Simulation summary

AgCs$_2$I$_3$ (space group Pnma, no. 62) by r2SCAN+rVV10 -> effective mass of holes in the c direction 2.2 mₑ, effective mass of holes in the b direction 2.4 mₑ, hole effective mass along the a axis 4.9 mₑ
ThCl4 (space group I41/amd), La on Th's site by r2SCAN+rVV10 with HSE06 band edges (remark: further charges may be stable) -> no-phonon line energy for electron trapping by the defect in charge state 0 4.10 eV, E$_{rel}$ (e⁻ capture at q = 0) 1.61 eV, mean energy of the phonons coupled to electron capture by a center of charge 0 26 meV, lower bound on the HR factor for electron capture at charge 0 62.2, classical NMP barrier (e⁻ capture, initial charge state 0) 0.96 eV, luminescence peak if a centre of charge 0 captures an electron radiatively 2.49 eV
Ga$_4$ZnCaO$_8$ (space group F$\bar{4}$3m, no. 216) by HSEsol -> magnetic moment per atom 0.00 μB per atom
SnGaSb (space group I4mm, no. 107) by r2SCAN+rVV10, with independent particles -> film k at 193 nm 2.24, 193 nm refractive index (RI) of the film 0.43, thickness giving an optical density (OD) of 3 at a wavelength of 193 nm 53 nm
NbHfCAs (space group P6$_3$mc, no. 186) by DFT-r2SCAN -> As NQCC (absolute value) 29.8 MHz, highest As NQR frequency 14.9 MHz
RbO$_3$ (space group P2$_1$, no. 4) by HSE12 (remark: doubtful: it relaxed to a cell whose proportions differ from the given one's by over 8%) -> lowest ω$_{opt}$(Γ) (< 0 if imaginary) -934.1 1/cm
DySbI6 (space group C2) by r2SCAN+rVV10 -> cell volume per atom 42.0 Å³/atom
C$_6$H$_{18}$MgN$_4$O$_{12}$S$_2$ (space group P$\bar{1}$, no. 2) by r2SCAN+rVV10 -> energy above hull (E$_{hull}$) 163 meV atom⁻¹, cohesion energy 4.30 eV/atom, D$_{calc}$ 1.75 g/cc
NbWTe4, sheet, +1% uniaxial strain in its plane, at right angles to a shortest lattice vector by DFT-r2SCAN -> average DOS within approximately ±0.2 eV of the Fermi level 0.592 states/eV per atom, total energy per atom referenced to zero strain 0.751 meV atom⁻¹, uniaxial stress as force per unit width (positive for tension) 0.790 N/m
Ga$_7$Rh$_2$Mg$_3$ (space group C2/c, no. 15) by DFT-r2SCAN -> partial DOS of Rh 4d states at E$_F$ per eV and Rh atom 0.38, partial DOS of Ga 4s states at E$_F$ per eV and Ga atom 0.055, partial DOS of Ga 4p states at E$_F$ per eV and Ga atom 0.29
Pt2NiAgCo8 (space group P2/m), on the lattice of Pt2NiAgCu8 by DFT-HSE06 -> magnetic moment per atom 1.47 μB per atom
BiAlBa$_2$As (space group P2$_1$/m, no. 11) by r2SCAN+rVV10 -> elastic stiffness C11 43.7 GPa, elastic stiffness C12 10.8 GPa, elastic stiffness C13 19.8 GPa, elastic stiffness C22 39.1 GPa, elastic stiffness C23 22.1 GPa, elastic stiffness C33 50.5 GPa
MgBa$_2$AsP (space group Cmc2$_1$, no. 36) by r2SCAN + spin-orbit coupling -> Seebeck coefficient α at 600 K without doping -434 μV K⁻¹, Seebeck coefficient α at 900 K without doping -374 μV K⁻¹
SnMgAsP (space group Cc, no. 9) by r2SCAN+rVV10 -> bulk modulus B 59 GPa
AlNiTiLi (space group F$\bar{4}$3m, no. 216), temperature: 300 by Boltzmann equation in PET-MAD, on a structure that the potential relaxed and DFT didn't -> fractional contribution of the wave-like channel to κ$_{ph}$ at T = 300 K from the BTE using a machine-learning potential (MLP) 1.50 %, relative weight of the four-phonon channel in the scattering of phonons that carry heat, from MLIP-based Boltzmann transport at 300 K 7.0 %, Λ at κ$_{cum}$/κ$_L$ = 0.5 (MLP-based phonon BTE, 300 K) 37.7 nm, κ$_L$ along a at 300 K (MLIP, BTE) 11.99 W/m-K, κ$_{ph}$,b (300 K, MLIP + BTE) 11.99 W/m-K, MLIP-based BTE lattice thermal conductivity along c at 300 K 11.99 W/m-K
Ga$_4$CuRhSc$_2$ (space group Amm2, no. 38) by DFT-r2SCAN -> elastic stiffness C44 45.8 GPa, elastic stiffness C55 74.0 GPa, elastic stiffness C66 96.8 GPa